Simulation summary

1. SnGe2O6 [#15]: phonons at Γ and the response to a field (r²SCAN) static dielectric constant εs (AMSET input) 7.9, effective POP energy 60 meV
2. Zr10Rh9CuSn2Bi8 [P-4], temperature: 900, bands: hse06, carriers: electrons, doping: 19: phonons at Γ and the response to a field (r²SCAN) static dielectric constant εs (AMSET input) 24.8, effective POP energy 27 meV
3. alpha-CuGaO2: phonons at Γ and the response to a field (r²SCAN+rVV10) static dielectric constant εs (AMSET input) 9.7, effective POP energy 73 meV
4. SnGeTe2 [R3m]: phonons at Γ and the response to a field (r²SCAN) static dielectric constant εs (AMSET input) 79.6, effective POP energy 17 meV